First-principles data

r2SCAN meta-GGA gives LaSbP2 (Cm) an intensity reflection coefficient at 450 nm of 50 %, an intensity reflection coefficient at 550 nm of 46 %, an intensity reflection coefficient at 633 nm of 44 % and an intensity reflection coefficient at 650 nm of 44 %.

r2SCAN meta-GGA gives Pd3Ag2Se2 (C2/m, no. 12) an intensity reflection coefficient at 450 nm of 40 %, an intensity reflection coefficient at 550 nm of 48 %, an intensity reflection coefficient at 633 nm of 52 % and an intensity reflection coefficient at 650 nm of 52 %.

r²SCAN+rVV10 gives Cs2RbTl2Br7 (I4/mmm, no. 139) an intensity reflection coefficient at 450 nm of 9 %, an intensity reflection coefficient at 550 nm of 13 %, an intensity reflection coefficient at 633 nm of 10 % and an intensity reflection coefficient at 650 nm of 9 %.

r²SCAN+rVV10 predicts that Cs2Lu2Sb2S (I4/mmm) has an intensity reflection coefficient at 450 nm of 33 %, an intensity reflection coefficient at 550 nm of 29 %, an intensity reflection coefficient at 633 nm of 30 % and an intensity reflection coefficient at 650 nm of 31 %.

r2SCAN meta-GGA predicts that SrAcPd2 (Amm2, no. 38) has an intensity reflection coefficient at 450 nm of 45 %, an intensity reflection coefficient at 550 nm of 44 %, an intensity reflection coefficient at 633 nm of 47 % and an intensity reflection coefficient at 650 nm of 48 %.

r2SCAN meta-GGA gives Mg2TiRh4Ge (P4/mmm, no. 123) an intensity reflection coefficient at 450 nm of 51 %, an intensity reflection coefficient at 550 nm of 51 %, an intensity reflection coefficient at 633 nm of 50 % and an intensity reflection coefficient at 650 nm of 50 %.

r2SCAN meta-GGA gives ZrGa (I4_1/amd, no. 141) an intensity reflection coefficient at 450 nm of 44 %, an intensity reflection coefficient at 550 nm of 43 %, an intensity reflection coefficient at 633 nm of 44 % and an intensity reflection coefficient at 650 nm of 46 %.

r2SCAN meta-GGA gives BaMg2Ga6 (Immm, no. 71) an intensity reflection coefficient at 450 nm of 62 %, an intensity reflection coefficient at 550 nm of 64 %, an intensity reflection coefficient at 633 nm of 61 % and an intensity reflection coefficient at 650 nm of 61 %.

r²SCAN+rVV10 gives Ag3Te2Cl2 (C2/m) an intensity reflection coefficient at 450 nm of 23 %, an intensity reflection coefficient at 550 nm of 18 %, an intensity reflection coefficient at 633 nm of 20 % and an intensity reflection coefficient at 650 nm of 20 %.

r²SCAN+rVV10 gives ordered YTe0.5Se0.5 (P6_3/mmc, no. 194) an intensity reflection coefficient at 450 nm of 30 %, an intensity reflection coefficient at 550 nm of 49 %, an intensity reflection coefficient at 633 nm of 54 % and an intensity reflection coefficient at 650 nm of 55 %.

r2SCAN meta-GGA gives Sr3Pd7Ag2 (R-3m, no. 166) an intensity reflection coefficient at 450 nm of 50 %, an intensity reflection coefficient at 550 nm of 58 %, an intensity reflection coefficient at 633 nm of 58 % and an intensity reflection coefficient at 650 nm of 58 %.

r2SCAN meta-GGA predicts that Pd9GaSb2 (P4/mmm, no. 123) has an intensity reflection coefficient at 450 nm of 65 %, an intensity reflection coefficient at 550 nm of 65 %, an intensity reflection coefficient at 633 nm of 64 % and an intensity reflection coefficient at 650 nm of 64 %.